{"compound": "Zn₃In₂F₈", "space_group": "C2/m", "method": "G0W0@r2SCAN", "onset energy of fast electron-initiated impact ionization (G0W0) [eV]": 7.4, "one-shot GW band gap adopted for the impact-ionization rate calculation [eV]": 5.05, "one-shot GW lifetime of electrons 15 eV above the bottom of the conduction band [fs]": 1.13}
{"compound": "Zn₂GaPN₄", "space_group": "Pmn2₁", "method": "G0W0@r2SCAN", "onset energy of fast electron-initiated impact ionization (G0W0) [eV]": 10.3, "one-shot GW band gap adopted for the impact-ionization rate calculation [eV]": 3.90, "hole energy at the onset of rapid impact ionization from G₀W₀ [eV]": 8.5, "one-shot GW lifetime of electrons 15 eV above the bottom of the conduction band [fs]": 1.53}